First-principles data

Formula  Symmetry  Theory  Result
YbIrF7  P21  r2SCAN meta-GGA  CBM effective mass 45.00 m_0
Y₂Sc₂BiS₃  Cmmm  PET-MAD-S 1.6 (machine-learned potential)  ΔH_f -1.83 eV atom⁻¹